crystal & space group & case & theory & remark & result \\
\hline
Er$_5$Au$_2$Bi & I4/mcm, No. 140 & (0 0 1) surface plane, outermost layer half a plane of Bi, subsurface 2 Er & r2SCAN & - & vertical relaxation of surface bismuth (negative towards the centre of the slab) -0.08 Å \\
La2YInO6 & P21/c & electrons & r2SCAN + SOC & - & max. power factor/τ (T = 300 K) 3.0 ×10¹⁰ W/(m K² s); max. power factor/τ (T = 600 K) 7.1 ×10¹⁰ W/(m K² s); max. power factor/τ (T = 900 K) 9.8 ×10¹⁰ W/(m K² s) \\
Ni$_4$Rh$_3$B$_4$ & Immm, No. 71 & - & r2SCAN & - & shear modulus μ 67.5 GPa; elastic modulus (E) 187 GPa; Poisson's ratio (μ) 0.39; density 9.24 g/cm3; K 280 GPa; A$_U$ 1.4 \\
TiTaNi$_2$Al$_4$ & Pmm2, No. 25 & ε_[001] = -3%, uniaxial & r2SCAN & doubtful & longest Ni bond length in the first coordination shell 2.965 Å \\
B19 AuCd & - & - & r2SCAN & - & ρλ figure of merit along the worst transport axis 10.7 ×10⁻¹⁶ Ω m² \\
BaAgBiSe3 & P21/c & - & HSE06 & - & magnetization M 0.00 μB per atom \\
C$_{20}$H$_{36}$N$_4$O$_4$P$_2$S$_4$ & P$\bar{1}$, No. 2 & - & r2SCAN+rVV10 & - & hole mass m$_h$ at 11 degrees from [110] 2.7 m0; hole mass m$_h$ at 7 degrees from [1$\bar{1}$0] 6.1 m0 \\
CaAuAl$_4$Ge$_2$ & R$\bar{3}$m, No. 166 & (10$\bar{1}$4) surface plane, outermost layer Al, subsurface Al and Ge & r2SCAN & - & isotropic part of the surface stress tensor (positive for tension) 0.8 N/m \\